DFT results

Calculations on WTaMoNi5 in Cm with PBEsol yield an atomic volume of 12.5 Å^3/atom.
Calculations on Sr$_2$Au$_2$Bi in Immm with HSEsol (remark: doubtful) yield an energy relative to the Cmmm phase of 56.36 meV/atom.
With r²SCAN+rVV10 with HSE06 band edges, we obtain for a Ca (001)/CaF$_2$ (110) (fluorite structure) stack an n-type Schottky barrier of 1.62 eV.
With r2SCAN, we obtain for a (0001)-oriented surface of Ca$_2$NI in P6$_3$/mmc a surface ionization energy of 5.68 eV.
Calculations on LaRh$_2$ (110) on Sr$_3$BiN (110) with r²SCAN+rVV10 with HSE06 band edges (remark: this method failed a lab check: a barrier's change between two metals on one substrate) yield an n-type Schottky barrier of 0.321 eV.
With r2SCAN, we obtain for a (01$\bar{1}$1)-oriented surface of Cu$_2$Al$_3$ in P$\bar{3}$m1 a vacuum work function of 4.23 eV.
Calculations on HfBeSi in P6$_3$/mmc with r2SCAN yield a σ$_{abs}$/V for a small spherical nanoparticle in water at λ = 400–700 nm of 13 μm²/μm³ and a σ$_{abs}$/V for a small spherical nanoparticle in water at λ = 700–1350 nm of 5.2 μm²/μm³.
With r²SCAN+rVV10, we obtain for Li (111) on a Ta$_3$B$_2$ (110) substrate a work per unit area to separate the interface into two free surfaces of 2.91 J m-2, a shortest interfacial contact distance of 2.27 Å and a Φ(film) − Φ(substrate) of -2.07 eV.
Calculations on ZrPtSn in F-43m with r2SCAN yield a shear modulus G of 71 GPa and a Young's modulus of 182 GPa.
Calculations on Li$_2$ScHO$_2$ in P$\bar{3}$m1 with r2SCAN yield a calculated density of 2.58 g/cm³, an E$_{hull}$ (compound itself excluded from the hull) of 47 meV/atom and a cohesion energy of 4.81 eV/atom.
Calculations on interstitial H in pre-perovskite PbTiO3 in I4/m with HSE06 yield a (0/+) thermodynamic transition level above the valence band edge of 3.05 eV, a (0/+) thermodynamic transition level below the conduction band edge of 0.46 eV, a (-/0) thermodynamic transition level above the valence band edge of 3.20 eV and a (-/0) thermodynamic transition level below the conduction band edge of 0.32 eV.
Calculations on Co$_2$VSe$_4$ in Cm with r2SCAN yield a minimum cobalt–selenium bond distance d$_{min}$ of 2.37 Å and a minimum vanadium–selenium bond distance d$_{min}$ of 2.38 Å.